crystal & space group & theory & shear modulus [GPa] & E-modulus [GPa] & negative ratio of transverse to axial strain & calculated density [g/cc] & bulk modulus [GPa] & A^U \\
\hline
Ca2Pd3PtGa4 & P-4m2 & r²SCAN & 22.5 & 62.7 & 0.39 & 7.78 & 95.3 & 1.3 \\